DFT results

Ca3Pd2 (space group P4/mbm) by vdW-DF-C09 -> density of states within about 0.2 eV of the Fermi energy 0.393 states/eV per atom